Sr2CaInO (P4/mmm)
functional: DFT (PBEsol)
unit cell volume: 128.5 Å³
number of atoms in the cell: 5

Au2In2SnSb (R3m)
functional: DFT-LDA
unit cell volume (hexagonal axes): 427.4 Å³
number of atoms in the cell: 18
volume per atom: 23.75 Å³